Calculations on LaY$_2$Pd$_2$Al$_7$ (R$\bar{3}$m, #166) with r2SCAN yield an elastic constant (C11) of 175 GPa, an elastic constant (C12) of 49.4 GPa, an elastic constant (C13) of 58.1 GPa, an elastic constant (C33) of 187 GPa, an elastic constant (C44) of 67.7 GPa and an elastic constant (C14) of -3.5 GPa. Calculations on Sc(OH)Br2·5H2O (P-1) with r2SCAN+rVV10 yield an elastic constant (C24) of 7.5 GPa, an elastic constant (C25) of -4.0 GPa, an elastic constant (C26) of -3.9 GPa, an elastic constant (C34) of 5.6 GPa, an elastic constant (C35) of -2.3 GPa and an elastic constant (C36) of -4.9 GPa. Calculations on NaFe$_2$Mo$_3$O$_{12}$ (P$\bar{1}$, #2) with r2SCAN+U yield an elastic constant (C24) of -4.5 GPa, an elastic constant (C25) of 2.8 GPa, an elastic constant (C26) of -8.4 GPa, an elastic constant (C34) of 8.0 GPa, an elastic constant (C35) of 9.0 GPa and an elastic constant (C36) of -9.3 GPa. Calculations on TbPdAs (Pnma, #62) with r2SCAN yield an elastic constant (C11) of 164 GPa, an elastic constant (C12) of 79.1 GPa, an elastic constant (C13) of 67.5 GPa, an elastic constant (C22) of 193 GPa, an elastic constant (C23) of 100 GPa and an elastic constant (C33) of 202 GPa. With r2SCAN, we obtain for Ba2YPtO6 (Fm-3m) an elastic constant (C11) of 291 GPa, an elastic constant (C12) of 77.1 GPa and an elastic constant (C44) of 62.3 GPa. Calculations on Y2BiSb (R-3m) with r2SCAN+rVV10 yield an elastic constant (C11) of 112 GPa, an elastic constant (C12) of 31.7 GPa, an elastic constant (C13) of 45.5 GPa, an elastic constant (C33) of 98.2 GPa, an elastic constant (C44) of 53.8 GPa and an elastic constant (C14) of 19.3 GPa. With r2SCAN, we obtain for Sc6SiAs2S3 (C2/m) an elastic constant (C46) of -9.4 GPa. With r2SCAN, we obtain for FeAgZn$_2$ (P4/mmm, #123) an elastic constant (C11) of 218 GPa, an elastic constant (C12) of 42.3 GPa, an elastic constant (C13) of 101 GPa, an elastic constant (C33) of 139 GPa, an elastic constant (C44) of 58.4 GPa and an elastic constant (C66) of 5.7 GPa. With r2SCAN, we obtain for NaMgP (P4/nmm, #129) an elastic constant (C11) of 93.3 GPa, an elastic constant (C12) of 4.9 GPa, an elastic constant (C13) of 23.3 GPa, an elastic constant (C33) of 76.1 GPa, an elastic constant (C44) of 17.7 GPa and an elastic constant (C66) of 26.1 GPa. With r2SCAN+rVV10, we obtain for anticotunnite Cs$_2$S an elastic constant (C11) of 18.4 GPa, an elastic constant (C12) of 14.5 GPa, an elastic constant (C13) of 11.9 GPa, an elastic constant (C22) of 27.5 GPa, an elastic constant (C23) of 14.7 GPa and an elastic constant (C33) of 31.2 GPa. Calculations on TiFe2Pt8 (C2/m) with r2SCAN yield an elastic constant (C11) of 354 GPa, an elastic constant (C12) of 203 GPa, an elastic constant (C13) of 150 GPa, an elastic constant (C22) of 314 GPa, an elastic constant (C23) of 198 GPa and an elastic constant (C33) of 360 GPa. With r2SCAN, we obtain for Au$_3$InSn (Pmmn, #59) an elastic constant (C11) of 79.5 GPa, an elastic constant (C12) of 76.9 GPa, an elastic constant (C13) of 76.5 GPa, an elastic constant (C22) of 167 GPa, an elastic constant (C23) of 83.7 GPa and an elastic constant (C33) of 109 GPa. Calculations on TaW$_2$Se$_4$S$_2$ (R3m, #160) with r2SCAN+rVV10 yield an elastic constant (C11) of 205 GPa, an elastic constant (C12) of 51.8 GPa, an elastic constant (C13) of 10.6 GPa, an elastic constant (C33) of 51.6 GPa, an elastic constant (C44) of 14.2 GPa and an elastic constant (C14) of 1.1 GPa. Calculations on Sc2ZrRh3 (Cmmm) with r2SCAN yield an elastic constant (C11) of 210 GPa, an elastic constant (C12) of 102 GPa, an elastic constant (C13) of 142 GPa, an elastic constant (C22) of 209 GPa, an elastic constant (C23) of 148 GPa and an elastic constant (C33) of 177 GPa. With r2SCAN+U, we obtain for NdVO$_3$ (P$\bar{1}$, #2) an elastic constant (C11) of 303 GPa, an elastic constant (C12) of 155 GPa, an elastic constant (C13) of 128 GPa, an elastic constant (C22) of 252 GPa, an elastic constant (C23) of 126 GPa and an elastic constant (C33) of 307 GPa. With r2SCAN, we obtain for La$_6$AuIn (I4/mmm, #139) an elastic constant (C11) of 63.4 GPa, an elastic constant (C12) of 25.1 GPa, an elastic constant (C13) of 31.1 GPa, an elastic constant (C33) of 49.3 GPa, an elastic constant (C44) of 19.8 GPa and an elastic constant (C66) of 15.2 GPa. Calculations on TaNiAu (Imm2, #44) with r2SCAN yield an elastic constant (C44) of 110 GPa, an elastic constant (C55) of 63.9 GPa and an elastic constant (C66) of 132 GPa. With r2SCAN, we obtain for monoclinic Ho$_2$O$_3$ an elastic constant (C46) of 8.2 GPa. Calculations on LaYGaSn (Amm2, #38) with r2SCAN yield an elastic constant (C44) of 34.7 GPa, an elastic constant (C55) of 31.5 GPa and an elastic constant (C66) of 65.9 GPa. Calculations on CuTi$_3$V$_2$(PO$_4$)$_6$ (P1, #1) with r2SCAN+U yield an elastic constant (C11) of 207 GPa, an elastic constant (C12) of 107 GPa, an elastic constant (C13) of 82.4 GPa, an elastic constant (C22) of 197 GPa, an elastic constant (C23) of 109 GPa and an elastic constant (C33) of 221 GPa. Calculations on CsYHgSe$_3$ (Cmcm, #63) with r2SCAN+rVV10 yield an elastic constant (C11) of 63.8 GPa, an elastic constant (C12) of 16.8 GPa, an elastic constant (C13) of 12.3 GPa, an elastic constant (C22) of 36.6 GPa, an elastic constant (C23) of 11.7 GPa and an elastic constant (C33) of 83.6 GPa. Calculations on Sr2Sb2O2Se3 (C2/m) with r2SCAN yield an elastic constant (C11) of 60.9 GPa, an elastic constant (C12) of 29.9 GPa, an elastic constant (C13) of 26.2 GPa, an elastic constant (C22) of 101 GPa, an elastic constant (C23) of 20.4 GPa and an elastic constant (C33) of 80.4 GPa. With r2SCAN, we obtain for HfTi$_2$O$_6$ (C2/m, #12) an elastic constant (C46) of 19.4 GPa. Calculations on Y$_2$Ir (Pnma, #62) with r2SCAN yield an elastic constant (C44) of 27.5 GPa, an elastic constant (C55) of 9.5 GPa and an elastic constant (C66) of 19.9 GPa. Calculations on NbVIr$_2$Ge$_2$ (Pm, #6) with r2SCAN yield an elastic constant (C44) of 94.2 GPa, an elastic constant (C55) of 94.9 GPa, an elastic constant (C66) of 58.2 GPa, an elastic constant (C15) of 0.2 GPa, an elastic constant (C25) of 0.0 GPa and an elastic constant (C35) of -0.2 GPa. With r2SCAN, we obtain for LiZn(SO4)F (Pnma) an elastic constant (C44) of 47.0 GPa, an elastic constant (C55) of 32.2 GPa and an elastic constant (C66) of 31.6 GPa. Calculations on Hf$_5$Se$_4$ (I4/m, #87) with r2SCAN yield an elastic constant (C16) of 7.2 GPa. With r2SCAN+rVV10, we obtain for C30H18O6 (P-1) an elastic constant (C45) of -1.8 GPa, an elastic constant (C46) of -0.4 GPa and an elastic constant (C56) of -0.9 GPa. Calculations on Rb$_2$Mg(SeO$_4$)$_2$·6H$_2$O (P2$_1$/c, #14) with r2SCAN yield an elastic constant (C46) of 0.2 GPa. Calculations on C14H18Ag2I4N2 (P-1) with r2SCAN+rVV10 yield an elastic constant (C11) of 17.6 GPa, an elastic constant (C12) of 10.7 GPa, an elastic constant (C13) of 9.7 GPa, an elastic constant (C22) of 21.5 GPa, an elastic constant (C23) of 9.4 GPa and an elastic constant (C33) of 29.3 GPa. With r2SCAN, we obtain for Y$_3$PSe$_2$ (P$\bar{3}$m1, #164) an elastic constant (C11) of 151 GPa, an elastic constant (C12) of 42.7 GPa, an elastic constant (C13) of 60.6 GPa, an elastic constant (C33) of 126 GPa, an elastic constant (C44) of 69.0 GPa and an elastic constant (C14) of 24.9 GPa. With r2SCAN, we obtain for HfZr2Pt4Sb4 (I-42m) an elastic constant (C11) of 184 GPa, an elastic constant (C12) of 97.1 GPa, an elastic constant (C13) of 95.8 GPa, an elastic constant (C33) of 182 GPa, an elastic constant (C44) of 58.2 GPa and an elastic constant (C66) of 66.4 GPa.